Calculated properties

GaS$_2$ [P$\bar{4}$m2] was studied in optB86b-vdW, where its cell volume (3 atoms) equals 68.49 Å³. Within LAK, Li$_2$MnN$_2$ [P$\bar{3}$m1] is found to have a volume of the conventional unit cell of 42.12 Å³ and a number of atoms in the cell of 5. Within DFT-HSE06, AgAuInAlTe$_4$ [C2] is found to have a cell volume V of 511.9 Å³ and a number of atoms in the cell of 16. Within DFT-PBEsol, rock-salt magnesium sulfide is found to have a unit cell volume of 139.0 Å³ and a number of atoms in the cell of 8. Within PET-OMat-S (machine-learned potential), Ge$_2$Sb$_2$S$_5$ [Cm] is found to have a volume of the unit cell of 438.4 Å³ and a number of formula units Z of 2. Ge$_2$Se [P2$_1$/m] was studied in DFT (LDA), where its volume of the unit cell (Z = 2) equals 141.8 Å³. Within r²SCAN+rVV10, Sr$_5$Nb$_2$O$_{10}$ [P1] is found to have a conventional cell volume (34 atoms) of 504.9 Å³. Ni4GeSi3 [R3] was studied in DFT-PBEsol, where its cell volume V (hexagonal axes) equals 276.9 Å³ and its number of formula units Z equals 3. Within r²SCAN+rVV10, BaIrNiAs$_2$ [I$\bar{4}$m2] is found to have a cell volume V (Z = 2) of 205.5 Å³. HfZr3Si8 [P-1] was studied in DFT-r2SCAN, where its unit-cell volume equals 398.6 Å³ and its number of formula units Z equals 2. ZrHf$_2$C$_2$N [C2] was studied in DFT-PBE, where its unit-cell volume equals 149.6 Å³, its number of formula units Z equals 2 and its volume per atom equals 12.46 Å³. Within DFT-PBEsol, In$_2$AlGaO$_6$ [Cm] is found to have a cell volume V of 227.1 Å³ and a number of atoms in the cell of 20. Within DFT-r2SCAN, Nb$_4$CuNiAl$_6$ [P2/m] is found to have a volume of the unit cell of 179.1 Å³ and a number of formula units Z of 1. Within DFT-r2SCAN, V$_2$WS$_4$ [P$\bar{1}$] is found to have a volume of the unit cell of 232.4 Å³ and a number of atoms in the cell of 14. AuCu$_2$Sn [Amm2] was studied in DFT-PBE, where its volume of the unit cell equals 265.0 Å³ and its number of atoms in the cell equals 16. InAl$_6$P$_6$Sb [R3m] was studied in DFT-r2SCAN, where its unit cell volume (hexagonal axes) equals 939.0 Å³ and its number of formula units Z equals 3. Within mBEEF, zinc-blende cadmium selenide [F$\bar{4}$3m] is found to have a unit cell volume (Z = 4) of 234.4 Å³. Mo$_4$ZrN$_4$ [I4/m] was studied in DFT-PBEsol, where its unit cell volume (Z = 2) equals 196.0 Å³. Within r²SCAN+D3, tantalum ditelluride [R$\bar{3}$m] is found to have a unit cell volume (hexagonal axes, 27 atoms) of 735.2 Å³. GeSi2C2 [R3m] was studied in rev-vdW-DF2, where its unit cell volume (hexagonal axes) equals 390.7 Å³ and its number of atoms in the cell equals 30. Au$_2$AgSb [P4/mmm] was studied in DFT-r2SCAN, where its cell volume (4 atoms) equals 86.91 Å³. RbCdInCl6 [P312] was studied in r²SCAN+rVV10, where its volume of the unit cell equals 275.2 Å³ and its number of formula units Z equals 1. Within DFT-PBE, L12 PtNi3 [Pm-3m] is found to have a unit cell volume (4 atoms) of 48.84 Å³. Within r²SCAN+D3(BJ), CaPdCuZn [R3m] is found to have a cell volume V (hexagonal axes) of 226.5 Å³, a number of formula units Z of 3 and a volume per atom of 18.88 Å³. RuPdNi2B2 [Fmm2] was studied in DFT-r2SCAN, where its unit cell volume (Z = 4) equals 242.5 Å³. Ta$_2$Zr$_2$GeSi [P4mm] was studied in DFT-r2SCAN, where its unit cell volume (6 atoms) equals 107.3 Å³ and its volume per atom equals 17.88 Å³. Within DFT-r2SCAN, Ba6IrGa2 [P-62m] is found to have a cell volume (Z = 1) of 343.7 Å³. YHgCd$_2$ [Cmcm] was studied in DFT-r2SCAN, where its conventional cell volume equals 370.7 Å³ and its number of atoms in the cell equals 16. Eu$_2$Cu$_2$SiGe [P$\bar{6}$m2] was studied in HISS (remark: doubtful: it relaxed to a cell whose proportions differ from the given one's by over 8%), where its conventional cell volume (6 atoms) equals 135.4 Å³. Sc3In2Se6 [C2/m] was studied in DFT-PBEsol, where its cell volume V (22 atoms) equals 543.6 Å³ and its volume per atom equals 24.71 Å³. Within PET-OMat-S+D3(BJ) (machine-learned potential), C$_4$H$_{12}$F$_4$O$_2$Se$_2$Sn$_2$ [P$\bar{1}$] is found to have a unit cell volume of 309.5 Å³ and a number of atoms in the cell of 26. Within DFT-PBEsol, ThPSe [P4/nmm] is found to have a volume of the conventional unit cell (6 atoms) of 134.4 Å³.